DFT results

K2S (Pnma), P on S's site
functional: r2SCAN+rVV10, against HSE06's band edges
donor ionisation energy (E$_{C}$ − E$_{D}$): 2.35 eV
acceptor transition level relative to the valence band maximum: 2.13 eV
deepest defect transition level, from the nearer of the VBM and CBM: 1.31 eV

hexagonal thulium trihydride (No. 165), hole-type charge carriers
functional: HSE06 hybrid DFT
Seebeck coefficient at room temperature and a carrier concentration of 1e+18 cm⁻³: 213 μV K⁻¹
Seebeck coefficient at room temperature and a carrier concentration of 1e+19 cm⁻³: 165 μV K⁻¹
Seebeck coefficient at room temperature and a carrier concentration of 1e+20 cm⁻³: 47 μV K⁻¹

CaScSn (No. 129)
functional: r2SCAN meta-GGA
intraband plasma frequency: 1.03 eV
Fermi velocity v$_{F}$ (rms): 2.87 ×10⁵ m/s
ρλ: 135 ×10⁻¹⁶ Ω m²
ħω_p,min: 0.80 eV
maximum plasma frequency: 1.13 eV
resistivity × MFP along the best axis: 115 ×10⁻¹⁶ Ω m²

chalcopyrite BCuS$_{2}$, uniaxially strained by +4.5% along [001], zero transverse strain
functional: GGA-PBEsol
elastic strain energy: 14.76 meV atom⁻¹
uniaxial stress (tension positive): 7.650 GPa